compound, space group, method, result
LaIr2, Fd-3m, LAK, cell volume (24 atoms) 474.0 Å³; volume per atom 19.75 Å³
K3ScCr2Se6, C2/m, r2SCAN, unit-cell volume 585.4 Å³; number of atoms in the cell 24